DFT results

crystal, symmetry, method, result
chalcopyrite magnesium silicon arsenide, -, r²SCAN, volume of the unit cell 374.2 Å³; number of formula units Z 4
MgSiN₂ (magnesium silicon nitride), No. 156, PET-OMat-S+D3(BJ) (machine-learned potential), unit cell volume 43.18 Å³; number of formula units Z 1; volume per atom 10.79 Å³
K3Ta2AsS11, Cc, r²SCAN+D4, conventional cell volume (Z = 4) 1684 Å³; volume per atom 24.76 Å³
AlHTe, No. 31, HSE, unit-cell volume (Z = 2) 167.2 Å³
Ti₃Se₂S₃Te, No. 1, rev-vdW-DF2, unit-cell volume (Z = 1) 191.4 Å³
CoSb3, Im-3, OFR2, volume of the conventional unit cell (32 atoms) 728.3 Å³
HoN (holmium nitride), No. 225, BEEF-vdW, cell volume V (Z = 4) 116.7 Å³
C11b Ti₂Pd, -, MACE-MPA-0 (machine-learned potential), volume of the conventional unit cell (6 atoms) 95.97 Å³
TiSnSe₃, No. 62, HSE06+D3, unit cell volume 455.2 Å³; number of formula units Z 4; volume per atom 22.76 Å³
W₂RuNi, No. 25, SOGGA11, conventional cell volume (4 atoms) 57.37 Å³; volume per atom 14.34 Å³
BaO (barium oxide), No. 194, MS2, volume of the unit cell 97.96 Å³; number of atoms in the cell 4
Sc₇Pd₃₉BeSn₈Si, No. 44, r²SCAN, conventional cell volume 1897 Å³; number of formula units Z 2
rock-salt ytterbium monosulfide, No. 225, BLYP, conventional cell volume 186.5 Å³; number of formula units Z 4
LuZn₂AuTe₄, No. 160, r²SCAN+rVV10, unit cell volume (hexagonal axes) 693.1 Å³; number of atoms in the cell 24
PrGa₂Al₂, No. 139, r²SCAN, conventional cell volume (10 atoms) 198.4 Å³; volume per atom 19.84 Å³
Co₅Pd, No. 187, EAM (force field), volume of the conventional unit cell (Z = 1) 71.27 Å³
Pd5AlTe2, I4/mmm, r²SCAN, conventional cell volume 320.6 Å³; number of atoms in the cell 16
SrAg2CrF8, P2/m, r²SCAN+U, volume of the unit cell (Z = 1) 168.8 Å³; volume per atom 14.07 Å³
HfSe₂ (hafnium diselenide), No. 29, HSE, volume of the conventional unit cell (Z = 4) 270.9 Å³
Mn₂Co₄AlSi, No. 12, GGA-PBEsol, volume of the conventional unit cell 174.8 Å³; number of atoms in the cell 16
graphite (carbon), No. 194, r²SCAN+rVV10, conventional cell volume (4 atoms) 34.96 Å³; volume per atom 8.740 Å³
Zn₃Sn₂O₇, No. 36, r²SCAN, volume of the unit cell (48 atoms) 531.4 Å³
Au6Ga2Al, P-62m, r²SCAN, cell volume (Z = 1) 157.3 Å³
CoGe2, Pnnm, GGA-PBEsol, volume of the unit cell (Z = 2) 88.53 Å³